DFT results

KTaB₂O₆ (space group Pna2₁, #33); DFT-r2SCAN; net moment 0.00 μB/formula unit
BaY2F8 (space group C2/m); DFT-r2SCAN; magnetic moment 0.00 μB/formula unit
FeCr2O4 (space group Fd-3m); r2SCAN+rVV10; total magnetic moment per formula unit 2.00 μB
LiCr2F6 (space group C2/c); r2SCAN+U; net moment 7.00 μB/formula unit